* AgSb₂As [P4mm, #99]: r2SCAN meta-GGA Drude plasma energy ħΩ_p 5.93 eV, root-mean-square Fermi velocity 9.52 ×10⁵ m/s, resistivity–mean free path product (ρλ) 14.2 ×10⁻¹⁶ Ω m², minimum plasma frequency 5.40 eV, highest plasma frequency ω_p in any direction 6.17 eV, product of resistivity and electron mean free path along the most favourable axis 13.2 ×10⁻¹⁶ Ω m²
* La-Ir-In-Sn compound La₃IrIn₃Sn₂ [P-62m, #189]: r2SCAN meta-GGA Drude plasma energy ħΩ_p 2.49 eV, root-mean-square Fermi velocity 4.94 ×10⁵ m/s, resistivity–mean free path product (ρλ) 39.5 ×10⁻¹⁶ Ω m², minimum plasma frequency 2.26 eV, highest plasma frequency ω_p in any direction 2.91 eV, product of resistivity and electron mean free path along the most favourable axis 26.6 ×10⁻¹⁶ Ω m²